When AuGeTe (Pmn21) is calculated with r2SCAN+rVV10, the unscreened plasma energy of free electrons is 3.71 eV, the least unscreened plasma energy over polarisations is 1.42 eV, the lowest plasmon is 1.11 eV, the width of clear window above plasmon is 0.00 eV, the sunlight absorbed by an opaque piece is 51 % and the daylight through a 10 nm film is 19 %.

When YLaO3 (#194) is calculated with HISS+SOC, the calculated smallest direct gap is 5.808 eV.